Calculated properties

VNa2PN4 (space group I-4) by r²SCAN → hole mass (in the ab plane) 2.7 m_e, hole mass (along c) 3.4 m_e
CrMoV2 (space group P4/mmm) by r²SCAN → interband ε2 (3 eV) 26, interband ε2 (5 eV) 12
amorphous Al0.58Sc0.22Si0.2O1.6 by r²SCAN+rVV10 (remark: a learned potential made the glass) → Cahill-Pohl minimum thermal conductivity at 300 K 1.3 W/(m K), Cahill-Pohl minimum thermal conductivity at high temperature 1.6 W/(m K), longitudinal speed of sound 7.24 km/s, transverse speed of sound 4.00 km/s
Ga3Mn4V2 (space group P-3m1) by r²SCAN → field gradient Vzz (V) 1.56 ×10²¹ V/m², field gradient's asymmetry (V) 0.00, quadrupole coupling size (V) 1.96 MHz, highest NQR line (V) 0.421 MHz
monoclinic gadolinium oxyorthosilicate by r²SCAN → highest phonon frequency 1061 cm-1, highest longitudinal phonon frequency at gamma 1047 cm-1, mean phonon frequency 392 cm-1, Debye temperature of the mean phonon frequency 751 K, widest phonon gap 274 cm-1, zero point energy 72.9 meV/atom
VLa4OSe6 (space group P6_3mc) by r²SCAN → electrons per atom (filled shells, O 2p) 4.7, band centre from the valence band top (filled shells, O 2p) -4.20 eV, electrons per atom (filled shells, Se 4p) 4.6, band centre from the valence band top (filled shells, Se 4p) -2.51 eV
Ru2LaP2(103) slab (space group I4/mmm), Ru-terminated, with P beneath by r²SCAN → tensile surface stress averaged over directions 1.5 N/m
MgPb5Se3Te3 (space group P3m1) by HSE06 → calculated smallest direct gap 1.090 eV
Cd3HgTe4 (space group Amm2) by r²SCAN+rVV10 → calculated least direct gap 0.76 eV; vs lab value: Cd0.75Hg0.25Te (alloy, F-43m): optical gap 1.15 eV (film, electrodeposited as x = 0.72, annealed at 300 C with Hg loss, optical absorption)
Fe2AlSi (space group P4/mmm), -2.4% biaxial strain in the (100) plane by MACE-MPA-0 (machine-learned potential) → lowest optical phonon at the zone centre (negative if imaginary) 206.8 cm⁻¹
RuFeCaB2 (space group I-4m2) by r²SCAN → plasma frequency 2.50 eV, rms Fermi velocity 4.15 ×10⁵ m/s, resistivity times mean free path 33.7 ×10⁻¹⁶ Ω m², lowest plasma frequency 0.52 eV, highest plasma frequency 3.04 eV, resistivity times mean free path along best axis 22.9 ×10⁻¹⁶ Ω m²
Al3CoNb3Si2 (space group P-62m) by r²SCAN → shear modulus 88.0 GPa, Young's modulus 227 GPa, Poisson ratio 0.29, density 6.00 g/cm³, hydrostatic bulk modulus 180 GPa, universal anisotropy index 0.52